Simulation summary

crystal & symmetry & system & functional & remark & result & measured \\
\hline
indium gallium arsenide (In$_{5}$Ga$_{2}$As$_{7}$) & P1 & In$_{\mathrm{As}}^{0}$ (site 4 of 7), calculated in a cell of 28 atoms & TM & doubtful & total spin moment per cell 0.444 μ_B; largest atomic spin magnetic moment 0.065 μ_B & - \\
intermetallic CaSc$_{3}$Pt$_{4}$ & P4/mmm & - & r2SCAN & - & electronic density of states N(E$_{F}$) with SO coupling 0.50 per eV per atom; cohesive energy per atom with spin-orbit coupling (SOC) 5.55 eV/atom & - \\
calcium aluminum silicide (Ca$_{3}$Al$_{4}$Si$_{6}$) & P-3m1 & - & r2SCAN & - & ρ$_{calc}$ 2.41 g/cm³; energy above the lowest-energy combination of other phases 17 meV/atom; atomisation energy per atom 4.10 eV/atom; electronic DOS g(E$_{F}$) 0.12 per eV per atom & - \\
intermetallic NbRhCu$_{4}$ & F-43m & pressurized to 6 GPa & LDA & - & density of states N(E) averaged over approximately E$_{F}$ ± 0.2 eV 0.306 states/eV per atom & - \\
Cu(111)–SnO$_{2}$(100) interface & - & - & r2SCAN+rVV10 with HSE06 band edges & - & barrier height Φ$_{Bn}$ -0.15 eV & Cu on SnO2: Schottky barrier for electrons 0.47 eV (298 K, photoresponse) \\
titanium nickel rhodium antimonide (Ti$_{2}$NiRhSb$_{2}$) & R3m & - & r2SCAN & - & cell volume per atom 18 Å³ per atom & - \\
Hg4Zn2S3Se3 & P3m1 & - & Stillinger-Weber (force field) & - & lowest zone-center optical phonon frequency (negative if imaginary) 27.01 1/cm & - \\
amorphous HfSiO4 on SiGe & - & - & r2SCAN with hybrid band edges & a learned potential made the glass; this method failed its lab check & barrier height for electrons going from SiGe to HfSiO$_{4}$ 2.623 eV; barrier height for holes going from SiGe to HfSiO$_{4}$ 4.057 eV & - \\
Zn$_{2}$Li$_{3}$SbO$_{6}$ & C2/m & CB electrons & r2SCAN + SOC & - & Seebeck coefficient S at room temperature and doping concentration 1e+18 cm⁻³ -384 μV/K; Seebeck coefficient S at room temperature and doping concentration 1e+19 cm⁻³ -196 μV/K; Seebeck coefficient S at room temperature and doping concentration 1e+20 cm⁻³ -60 μV/K & - \\
palladium lead sulfide (Pd$_{3}$Pb$_{2}$S$_{2}$) & R-3m & - & r2SCAN & - & minimum Pd–S interatomic distance 2.35 Å; minimum Pd–Pb interatomic distance 2.89 Å & - \\
Ag6Mo2O7ClF3 & P3m1 & - & r2SCAN & - & maximum polar-mode LO frequency ω$_{LO}$ 854 1/cm & - \\
palladium gold fluoride (PdAuF$_{6}$) & P-1 & - & r2SCAN & - & formation energy relative to the convex hull 53 meV/atom; atomisation energy per atom 2.86 eV/atom; ρ$_{calc}$ 6.34 g/cm³; formation energy E$_{f}$ calculated with spin–orbit coupling (SOC) -1.272 eV/atom & - \\
KGaPH & P3m1 & - & LDA & - & calculated lowest direct bandgap 1.771 eV & - \\
RbAuH3 & I4/mmm & - & PBEsol & - & electron effective mass 0.29 m_e & - \\
intermetallic Mg$_{2}$Zr & Cmcm & - & r2SCAN & - & E$_{f}$ 0.1 eV/atom & - \\
intermetallic V$_{3}$Cr$_{2}$Al & P4/mmm & - & r2SCAN & The state that began with all its spins parallel has lost its moments, and lies 26 meV per spin above this order in r2SCAN, which is far less than parallel spins do in the model. So its spins don't follow the model, and none of these values can be relied on & Néel temperature 1320 K; mean-field estimate of the ordering temperature 1940 K; Weiss constant θ -3850 K; magnon bandwidth 735 meV; highest magnon speed 160 km s⁻¹; magnon velocity (minimum) 120 km s⁻¹ & - \\
scandium palladium phosphide (ScPd$_{5}$P) & P4/mmm & - & r2SCAN & - & real part of the dielectric constant at a wavelength of 633 nm 2.7; imaginary permittivity ε″ at 633 nm 33 & - \\
Sr$_{2}$H$_{3}$I & P-3m1 & (10-11)-oriented surface, terminated by a half-occupied layer of H over H and Sr$_{2}$I & r2SCAN & - & surface energy per unit area 0.3 J/m² & - \\
sodium lithium silver chloride (Na$_{2}$LiAgCl$_{4}$) & Imma & - & HSE06 & - & calculated smallest direct gap 4.60 eV; calculated electronic band gap E$_{g}$ with SOC included 4.56 eV & - \\
CuMgSe$_{2}$O$_{8}$ & P2$_{1}$/c & at 300 kelvin & r2SCAN & - & single-grain lattice thermal conductivity κ$_{l}$ (a axis, 100 nm grain) 3.0 W/m-K; lattice thermal conductivity along the b axis within a single 100 nm grain 3.1 W/m-K; κ$_{L}$ along c in a single 100 nm grain 3.6 W/m-K & - \\
intermetallic Ti$_{2}$WAl & P4/mmm & Zn$_{\mathrm{Al}}$, 1 out of 8 & HSE06 & - & ΔE$_{sub}$ 0.7 eV & - \\
O3-NaCrO2 & R-3m & - & r2SCAN+U & - & elastic stiffness constant C$_{11}$ 306 GPa; elastic stiffness constant C$_{12}$ 75.6 GPa; elastic stiffness constant C$_{13}$ 63.2 GPa; elastic stiffness constant C$_{33}$ 226 GPa; elastic stiffness constant C$_{44}$ 73.8 GPa; elastic stiffness constant C$_{14}$ 17.3 GPa & - \\
BaSrMgP2 & Cmc21 & - & r2SCAN+rVV10 & - & r2SCAN-BTE κ$_{l}$ ∥ a at room temperature 3.92 W/m-K; κ$_{L}$ along b at room temperature (r2SCAN, phonon BTE) 1.67 W/m-K; lattice thermal conductivity along the c axis at room temperature (BTE, r2SCAN) 2.91 W/m-K; phonon mean free path at 50% cumulative lattice thermal conductivity at room temperature (BTE, r2SCAN) 34.7 nm; isotope-pure κ$_{ph}$ at room temperature, averaged over directions (BTE, r2SCAN) 2.86 W/m-K; four-phonon scattering rate of heat-carrying phonons normalized to their total rate at room temperature (Boltzmann equation, r2SCAN functional) 4.7 % & - \\
WC-type molybdenum monocarbide & - & (11-20)-oriented surface & r2SCAN & - & surface energy per unit area 3.6 J/m² & - \\
Sc(NO$_{3}$)$_{3}$·5H$_{2}$O & P-1 & - & HSE06 & - & calculated smallest direct gap 5.36 eV; calculated electronic band gap E$_{g}$ with SOC included 5.36 eV & - \\
MnOF & Imma & - & HSE06 & - & calculated bandgap energy 3.3 eV & - \\
Ti2NbCo3 & Imma & - & r2SCAN & - & intraband plasma frequency 3.53 eV; rms Fermi velocity ⟨v_F²⟩^(1/2) 3.54 ×10⁵ m/s; product of electrical resistivity ρ and carrier mean free path λ 15.7 ×10⁻¹⁶ Ω m²; lowest Drude plasma frequency 3.33 eV; maximum plasma frequency 3.64 eV; resistivity × MFP along the best axis 14.6 ×10⁻¹⁶ Ω m² & - \\
ordered Sr$_{0.5}$Ca$_{0.5}$Pd$_{2}$Ge & P-6m2 & - & r2SCAN & - & intraband plasma frequency 5.63 eV; rms Fermi velocity ⟨v_F²⟩^(1/2) 7.13 ×10⁵ m/s; product of electrical resistivity ρ and carrier mean free path λ 11.9 ×10⁻¹⁶ Ω m²; lowest Drude plasma frequency 2.54 eV; maximum plasma frequency 6.65 eV; resistivity × MFP along the best axis 8.85 ×10⁻¹⁶ Ω m² & - \\
titanium niobium selenide (TiNb$_{4}$Se$_{8}$) & P6$_{3}$/mmc & double counting: fixed, bands: r2scan, kelvin: 600 & r2SCAN+DMFT at 600 K with a fixed double counting & - & share of the density of states projected onto magnetic ions at the poorer gap edge in dynamical mean-field theory (0 if there is no gap or a wide band sets it) 0.00 % & - \\
Sr10Bi4O3 & I4/mmm & - & r2SCAN+rVV10 & - & Sr 4d projected DOS at the Fermi level (states/eV per Sr atom) 0.51; Bi 6s projected DOS at the Fermi level (states/eV per Bi atom) 0.037; Bi 6p projected DOS at the Fermi level (states/eV per Bi atom) 0.052; O 2p projected DOS at the Fermi level (states/eV per O atom) 0.020 & - \\
strontium tantalum oxide (Sr$_{5}$Ta$_{4}$O$_{15}$) & P-3m1 & CB electrons & r2SCAN + SOC & - & Seebeck coefficient S at room temperature and doping concentration 1e+18 cm⁻³ -523 μV/K; Seebeck coefficient S at room temperature and doping concentration 1e+19 cm⁻³ -326 μV/K; Seebeck coefficient S at room temperature and doping concentration 1e+20 cm⁻³ -147 μV/K; Seebeck coefficient S at room temperature and doping concentration 1e+21 cm⁻³ -65 μV/K & - \\
intermetallic LaAu$_{4}$Sn$_{12}$ & Im-3 & - & r2SCAN & - & 5s orbital population per Sn atom (occupied states) 1.5; tin 5s band centre (filled states only, Fermi level at zero) -7.24 eV; 5p orbital population per Sn atom (occupied states) 2.6; tin 5p band centre (filled states only, Fermi level at zero) -3.03 eV & - \\